According to r2SCAN+rVV10 shifted to the HSE06 gap, Cs2CeAg2Te4 (space group C2/m, no. 12) has a refractive index at 589 nm (nearly perpendicular to the bc plane) of 2.94, a refractive index at 589 nm (at 6° from c) of 2.78 and a refractive index at 589 nm (along b) of 2.96.
At the r2SCAN+rVV10 shifted to the HSE06 gap level, Li2C6H4O8S2·2H2O (space group P-1, no. 2) shows a refractive index at 589 nm (at 35° from a) of 1.55, a refractive index at 589 nm (at 20° from b) of 1.81 and a refractive index at 589 nm (at 9° from c) of 1.83.
At the r2SCAN+rVV10 shifted to the HSE06 gap level, Ca6Bi3P (space group P2_1/c, no. 14) shows a refractive index at 589 nm (at 4° from a) of 3.80, a refractive index at 589 nm (along b) of 4.09 and a refractive index at 589 nm (nearly perpendicular to the ab plane) of 4.11.
According to r2SCAN shifted to the HSE06 gap, AgTiWO6 (space group C2/c, no. 15) has a refractive index at 589 nm (at 46° from c) of 5.64, a refractive index at 589 nm (along b) of 2.94 and a refractive index at 589 nm (at 44° from a) of 3.26.
According to r2SCAN+U shifted to the HSE06 gap, SrLaMnRuO6 (space group Pc, no. 7) has a refractive index at 589 nm (at 46° from c) of 1.87, a refractive index at 589 nm (along b) of 1.96 and a refractive index at 589 nm (at 11° from a) of 1.98.
According to r2SCAN+U shifted to the HSE06 gap, BaEr2CoO5 (space group Immm, no. 71) has a refractive index at 589 nm (along a) of 2.08, a refractive index at 589 nm (along b) of 2.05 and a refractive index at 589 nm (along c) of 2.07.
At the r2SCAN shifted to the HSE06 gap level, Sr2ZnRhO6 (space group I4/m) shows a refractive index at 589 nm (across c) of 1.91 and a refractive index at 589 nm (along c) of 2.00.
According to r2SCAN+U shifted to the HSE06 gap, FrUI6 (space group C2) has a refractive index at 589 nm (at 43° from a) of 1.91, a refractive index at 589 nm (at 32° from b) of 2.02 and a refractive index at 589 nm (at 36° from c) of 2.42.
According to r2SCAN+rVV10 shifted to the HSE06 gap, KLi2AgBr4 (space group I-42m, no. 121) has a refractive index at 589 nm (across c) of 1.70 and a refractive index at 589 nm (along c) of 1.73.
According to r2SCAN shifted to the HSE06 gap, CaGe(PO4)2 (space group C2/m, no. 12) has a refractive index at 589 nm (along b) of 1.67, a refractive index at 589 nm (at 17° from a) of 1.67 and a refractive index at 589 nm (at 14° from c) of 1.71.
According to r2SCAN+rVV10 shifted to the HSE06 gap, C9H12O4 (space group P1, no. 1) has a refractive index at 589 nm (at 45° from a) of 1.54, a refractive index at 589 nm (at 37° from c) of 1.62 and a refractive index at 589 nm (at 3° from b) of 1.78.
At the r2SCAN+rVV10 shifted to the HSE06 gap level, CaLaAsS (space group R3m, no. 160) shows a refractive index at 589 nm (across c) of 3.29 and a refractive index at 589 nm (along c) of 3.38.